Within r2SCAN with HSE06 band edges, Zr3Co on AlN(0001) (remark: this method failed its lab check) is found to have a Schottky barrier Φ_n of 2.86 eV and a Schottky barrier Φ_p of 2.75 eV. monoclinic RbMgMnCl6 [C2, monoclinic] was studied in r2SCAN+U+rVV10, where its μ_0M equals 0.18 T. Within r²SCAN, cubic La3Co4Ga4 [I-43m, cubic] is found to have a La 5d partial density of states at the Fermi level per eV per La atom of 0.58, a La 4f partial density of states at the Fermi level per eV per La atom of 0.092, a Co 3d partial density of states at the Fermi level per eV per Co atom of 0.68, a Ga 4s partial density of states at the Fermi level per eV per Ga atom of 0.024 and a Ga 4p partial density of states at the Fermi level per eV per Ga atom of 0.37. Sb-121 Mossbauer data on trigonal SnSb11 [P3m1, trigonal] was studied in r2SCAN+rVV10, where its average isomer shift relative to InSb equals -2.49 mm/s. Within r2SCAN+U, rhombohedral Mg3Ni3MnO8 [R-3m, rhombohedral] (at a temperature of 600 K) is found to have a median mean free path (MFP) of heat-conducting phonons of 19 nm, a κ-weighted median phonon speed of 4.3 km/s and a median τ of heat-carrying phonons of 4.4 ps. trigonal Sr3Ni2Zn2P4 [P-3m1, trigonal] was studied in r²SCAN, where its V_zz(Zn) equals 2.65 ×10²¹ V/m², its Zn-site field-gradient asymmetry parameter equals 0.00, its abs(C_Q) for Zn equals 7.83 MHz and its highest pure quadrupole resonance frequency of zinc equals 2.35 MHz. Within r²SCAN, Li2ThAs2 [P-3m1] is found to have an average electron effective mass of 0.72 m_0. Within AMSET (on r2SCAN's bands), trigonal Cs5AgTi6Se27 [P31c, trigonal] is found to have an electron mobility (μ_e) in the PD of 7.4 cm2/V·s and a hole mobility in the photodiode of 3.0 cm2/V·s. Within r2SCAN+rVV10, C5HN9O4 [P21/c] is found to have an average Bader charge of C of 0.88 e, an average Bader charge of H of 0.56 e, an average Bader charge of O of -0.46 e and an average Bader charge of N of -0.35 e. monoclinic C10H21Br2N3 [P21, monoclinic] was studied in r2SCAN+rVV10, where its Pugh's ductility index (B/G) equals 2.61, its v_l equals 3.23 km/s, its sound velocity v_T (shear mode) equals 1.63 km/s, its average sound speed v_avg equals 1.82 km/s, its Debye temperature equals 255 K and its minimum lattice thermal conductivity equals 0.80 W/(m·K). tetragonal Zr5Te4 [I4/m, tetragonal] was studied in r²SCAN, where its direction-averaged coefficient of linear thermal expansion (CLTE) at 300 K equals 10.9 ppm/K, its mean CLTE, 300 K to 1000 K equals 11.4 ppm/K, its coefficient of thermal expansion at 300 K in the full quasiharmonic approximation equals 11.5 ppm/K, its electronic thermal expansion coefficient α_el equals 0.1 ppm/K, its average Gruneisen parameter at 300 K equals 1.47 and its isochoric temperature derivative of pressure at 300 K equals 2.3 MPa/K. Within HSE, tetragonal Ni8Sb (100) [I4/mmm, tetragonal] (11.3 Å thick film) is found to have a net magnetic moment μ of 0.7 μB/atom.